DFT results

compound  symmetry  case  functional  result  observed
orthorhombic diantimony triselenide (Sb2Se3)  Pnma  isolated sheet, thickness of 3 layers  PBE+D3  cleavage energy E_cl 0.44 J m-2  -
monoclinic barium zirconium titanium sulfide (Ba2ZrTiS6)  P21/c  -  r2SCAN+rVV10  calculated density 4.29 g/cm3; ΔE vs. competing phases 25 meV per atom; cohesion energy 5.43 eV per atom  -
tetragonal CsAuBr3 perovskite  I4/mmm  -  r2SCAN+rVV10  calculated direct gap E_g^dir 0.46 eV  optical gap = 1.6 eV (distorted perovskite, optical reflectivity)
monoclinic rubidium osmium oxide (Rb4OsO4)  C2/m  -  r²SCAN  volume per atom 21.5 Å3/atom  -